First-principles data

PBE predicts that Ca2CuGe (Amm2) has a cell volume V (Z = 2) of 203.5 Å³ and a volume per atom of 25.44 Å³.
PET-OMat-S+D3(BJ) (machine-learned potential) gives Sc5AlN6 (P2/m) a cell volume V (Z = 1) of 129.3 Å³.
PBEsol gives NiPt3Ag5 (Imm2) a cell volume V of 276.9 Å³, a number of formula units Z of 2 and a volume per atom of 15.38 Å³.
SevenNet-l3i5 (machine-learned potential) predicts that BaNi3 (R-3m) has a cell volume V (hexagonal axes) of 228.9 Å³ and a number of formula units Z of 3.